orthorhombic PtPd4Cu3 (space group Pmmm, no. 47) by PET-OMAD-S (machine-learned potential) → cell volume (8 atoms) 108.0 Å³
tetragonal Y3Cd2Ag (space group P4/mmm, no. 123) by PET-MAD-S 1.6 (machine-learned potential) → cell volume 151.9 Å³, number of formula units Z 1